{"formula": "Rh6PtSn", "sg": "C2/m", "xc": "r²SCAN", "mean Bader charge (Rh) [e]": -0.09, "mean Bader charge (Pt) [e]": -0.32, "mean Bader charge (Sn) [e]": 0.88}
{"formula": "rock salt MgO", "case": "Y atom occupying a Mg lattice site, 1 in 27", "experiment": "undoped MgO (rocksalt, Fm-3m): band gap 7.5 eV (approximate value)", "xc": "LDA", "calculated widest gap near the Fermi level [eV]": 4.476, "calculated gap between filled and empty levels [eV]": 0.000}
{"formula": "hexagonal RhIn6Sb2", "sg": "P-62m, no. 189", "xc": "r²SCAN+rVV10", "energy of formation [eV per atom]": -0.14}
{"formula": "orthorhombic OsB2", "sg": "Pmmn, no. 59", "experiment": "Young's modulus 410 GPa", "xc": "rev-vdW-DF2", "isotropic shear modulus [GPa]": 167, "isotropic Young's modulus [GPa]": 426, "isotropic Poisson's ratio": 0.275, "elastic constant C11 [GPa]": 546, "elastic constant C12 [GPa]": 178, "elastic constant C13 [GPa]": 126}
{"formula": "a-Nb0.6Si0.4O2.3 in contact with GaN", "xc": "r²SCAN with hybrid band edges", "remark": "a learned potential made the glass; this method failed a lab check: barrier for electrons", "electron barrier [eV]": 1.079}
{"formula": "tetragonal La2RhPt3Sn4", "sg": "P-4m2, no. 115", "case": "at 2 GPa", "xc": "BLYP", "volume [Å³ per atom]": 24.0}
{"formula": "cubic VMnSb", "sg": "F-43m, no. 216", "xc": "r²SCAN", "mean Bader basin volume (V) [Å³]": 13.8, "mean Bader basin volume (Mn) [Å³]": 14.5, "mean Bader basin volume (Sb) [Å³]": 28.2}
{"formula": "monoclinic BiVO3", "sg": "P21/c, no. 14", "xc": "r²SCAN+U", "electron mass (along b) [m_e]": 3.0, "electron mass (at 10° from a) [m_e]": 6.9, "electron mass (at 10° from the normal to the ab plane) [m_e]": 13}
{"formula": "orthorhombic La4Pt3Ag", "sg": "Pmm2, no. 25", "xc": "r²SCAN", "reflectance (450 nm) [%]": 43, "reflectance (550 nm) [%]": 41, "reflectance (633 nm) [%]": 42, "reflectance (650 nm) [%]": 44}
{"formula": "hexagonal TiO", "sg": "P-62m, no. 189", "case": "+3% biaxial strain in the (0001) plane", "xc": "HSE06", "lowest optical phonon at the zone centre (negative if imaginary) [cm⁻¹]": 254.9}
{"formula": "monoclinic AgGaGe2Se6", "sg": "Cc, no. 9", "case": "(110) facet", "xc": "r²SCAN+rVV10", "surface energy [J/m²]": 0.39}
{"formula": "tetragonal TlS", "sg": "I4/mcm, no. 140", "experiment": "formation enthalpy -52.72 kJ/mol (298 K)", "xc": "OFR2", "energy of formation [eV per atom]": -0.29}
{"formula": "chalcopyrite BeSnN2", "xc": "r²SCAN", "remark": "signs depend on the cell's orientation", "piezoelectric stress coefficient (e14) [C/m²]": 0.05, "piezoelectric stress coefficient (e36) [C/m²]": 0.41}
{"formula": "orthorhombic La2GaGe3", "sg": "Fmmm, no. 69", "xc": "r²SCAN", "field gradient Vzz (Ga) [×10²¹ V/m²]": 3.03, "field gradient's asymmetry (Ga)": 0.33, "quadrupole coupling size (Ga) [MHz]": 12.5, "highest NQR line (Ga) [MHz]": 6.38}
{"formula": "tetragonal BaMo4O8(PO4)2", "sg": "I-42m, no. 121", "case": "O self-interstitial", "xc": "HSE06", "remark": "further charges may be stable", "transition level above valence band (0/-1) [eV]": 1.68, "transition level below conduction band (0/-1) [eV]": 1.53, "transition level above valence band (-1/-2) [eV]": 3.14, "transition level below conduction band (-1/-2) [eV]": 0.07}
{"formula": "orthorhombic Cs3AtO4", "sg": "Imm2, no. 44", "xc": "r²SCAN+rVV10", "energy above hull [meV/atom]": 33, "density [g/cm³]": 5.54, "formation energy with spin-orbit coupling [eV/atom]": -1.148}
{"formula": "trigonal Nb3V8Mo", "sg": "P3m1, no. 156", "xc": "r²SCAN", "resistivity times mean free path along worst axis [×10⁻¹⁶ Ω m²]": 29.5}
{"formula": "monoclinic K2Tl2SnBr6", "sg": "C2/m, no. 12", "xc": "r²SCAN+rVV10", "energy of formation [eV per atom]": -1.26}
{"formula": "hexagonal VIrGe", "sg": "P-6m2, no. 187", "xc": "r²SCAN", "permittivity at 633 nm (ε1)": 7.9, "permittivity at 633 nm (ε2)": 24}
{"formula": "monoclinic P2Se", "sg": "Pm, no. 6", "xc": "r²SCAN+rVV10", "energy above hull [meV/atom]": 69, "cohesive energy [eV/atom]": 3.25, "density [g/cm³]": 3.20}
{"formula": "Y2Au4In3", "sg": "P-3m1", "xc": "r²SCAN", "mean Bader charge (Y) [e]": 1.76, "mean Bader charge (Au) [e]": -1.07, "mean Bader charge (In) [e]": 0.26}
{"formula": "monoclinic Lu2BiAsO8", "sg": "C2, no. 5", "case": "+1.2% biaxial strain in the (001) plane", "xc": "r²SCAN", "remark": "doubtful: the cells may differ in a second way, such as a distortion that only some of them made, so their differences needn't come from the stated change", "lattice constant c [Å]": 5.186, "density [g/cm³]": 8.664, "mean distance to the nearest neighbour [Å]": 1.925, "shortest distance from As to its first shell of neighbours [Å]": 1.705, "longest distance from As to its first shell of neighbours [Å]": 1.722, "strain normal to the (001) plane [%]": -1.444}
{"formula": "TaMoNi6", "sg": "Pmm2", "xc": "r²SCAN", "mean interband ε2 from 800 to 2500 nm": 40}
{"formula": "LuCm3V4O16", "sg": "C222", "xc": "r²SCAN", "electrons per atom (filled shells, Cm 5f)": 7.1, "band centre from the valence band top (filled shells, Cm 5f) [eV]": -0.49, "electrons per atom (filled shells, V 3d)": 2.9, "band centre from the valence band top (filled shells, V 3d) [eV]": -3.78, "electrons per atom (filled shells, O 2p)": 4.8, "band centre from the valence band top (filled shells, O 2p) [eV]": -2.77}
{"formula": "Ca2In2S5", "sg": "P-3m1", "case": "at 600 K", "xc": "r²SCAN+rVV10", "cubic forces at classical thermal displacements percent of harmonic": 29, "four phonon percent of heat carrying phonons scattering": 20, "tunnelling percent of conductivity": 6}
{"formula": "Nb3Sb2Te5", "sg": "I-43m", "case": "Te vacancy, site 8c at 0.34 0.34 0.34", "xc": "HSE06", "transition level above valence band (-1/-2) [eV]": 1.04, "transition level below conduction band (-1/-2) [eV]": 0.21, "transition level above valence band (-2/-3) [eV]": 1.09, "transition level below conduction band (-2/-3) [eV]": 0.16}
{"formula": "orthorhombic Rb2BeF4", "sg": "Pnma, no. 62", "xc": "r²SCAN", "static permittivity": 6.2}
{"formula": "Nb12Al3Sb", "sg": "Pmmm", "xc": "r²SCAN", "electrons per atom (filled shells, Nb 4d)": 4.3, "band centre from the Fermi level (filled shells, Nb 4d) [eV]": -1.83, "electrons per atom (filled shells, Al 3p)": 2.2, "band centre from the Fermi level (filled shells, Al 3p) [eV]": -2.43, "electrons per atom (filled shells, Sb 5s)": 1.3, "band centre from the Fermi level (filled shells, Sb 5s) [eV]": -10.69}
{"formula": "monoclinic YMo2SbO9", "sg": "C2/c, no. 15", "case": "Cr atom occupying a Mo lattice site, site 8f at 0.25 0.19 0.7", "xc": "r²SCAN with HSE06 band edges", "remark": "further charges may be stable", "zero phonon line (hole capture at charge -1) [eV]": 3.04, "relaxation energy (hole capture at charge -1) [eV]": 1.04, "mean phonon energy (hole capture at charge -1) [meV]": 81, "lower bound on the Huang Rhys factor (hole capture at charge -1)": 12.9, "classical barrier to nonradiative capture (hole capture at charge -1) [eV]": 0.96, "emission peak if radiative (hole capture at charge -1) [eV]": 2.00}
{"formula": "orthorhombic Mn3Co4Ge6", "sg": "Cmm2, no. 35", "xc": "r²SCAN", "net moment [μB per atom]": 0.80}
{"formula": "tetragonal Tl2CuBr4", "sg": "P4/mmm, no. 123", "xc": "r²SCAN+U+rVV10", "Neel temperature [K]": 64, "mean field temperature [K]": 103, "Curie Weiss temperature [K]": -103, "magnon bandwidth [meV]": 53, "fastest magnon speed [km/s]": 41, "slowest magnon speed [km/s]": 8.2}
{"formula": "Li2HgGeS2Te2", "sg": "C2", "xc": "optPBE-vdW", "mean electron mass [electron masses]": 0.15}